First-principles data

MnAcAsO6 in P312
functional: HSE06 hybrid DFT
largest magnitude of the magnetisation integrated over one Mn-centred atomic sphere: 2.63 Bohr magnetons

Ti3TaSn2 in P-3m1
functional: WC
D(E) averaged from about 0.2 eV below to about 0.2 eV above E_F: 0.771 states/eV per atom

La2SrBr8 in C2/m
functional: r2SCAN + spin-orbit coupling
energy separation of the spin-split valence bands: 0.00 meV
valence-band spin-splitting strength α_v: 0.00 eV Å
conduction-band spin splitting: 0.00 meV
conduction-band spin-splitting constant α: 0.00 eV Å

BaTiF6 in R-3m
functional: r2SCAN meta-GGA
remark: has imaginary modes; without LO-TO splitting
highest phonon wavenumber at q = 0 (without LO–TO splitting): 618 cm^-1

La5IrSe4 in I4/mmm
functional: r2SCAN+rVV10
plasma energy: 3.05 eV
Fermi velocity v_F (rms): 4.00 ×10⁵ m/s
ρ_0λ product: 25.1 ×10⁻¹⁶ Ω m²
plasma frequency along the direction where it is lowest: 1.87 eV
max. plasma freq.: 3.49 eV
ρλ product along the best axis: 20.4 ×10⁻¹⁶ Ω m²

Zr4GeC2Bi in P-6m2
functional: r2SCAN meta-GGA
volume per atom: 17.7 Å³/atom

Li2CuPS4 in I-4
functional: r2SCAN meta-GGA
shear modulus G: 22 GPa
tensile modulus: 56 GPa

Li2CaNpS4 in I-4m2
functional: r2SCAN meta-GGA
magnetic moment per atom: 0.00 μB/atom

Zn2MgN2 in P-3m1, 300 K
functional: r2SCAN meta-GGA
cubic anharmonic force as a percentage of the harmonic force at classical thermal displacements: 20
four-phonon scattering as a percentage of all scattering of heat-carrying phonons: 23
Wigner coherence term as a percentage of total κ_L: 14

Sc6AsO12 in R-3
functional: r2SCAN meta-GGA
abs(C_Q) for As: 12.0 MHz
highest zero-field quadrupole resonance frequency of the As nuclei: 6.00 MHz

ordered SrSe0.2S0.8 in C2/m, selenium monovacancy
functional: r2SCAN+rVV10 with HSE06 band edges
remark: further charges may be stable
photoluminescence linewidth at 300 K for recombination of a conduction-band electron with the defect in charge state +2: 0.40 eV

Ni4ZrAs2 in P42/mnm
functional: r2SCAN meta-GGA
magnetic moment per atom: 0.08 μB/atom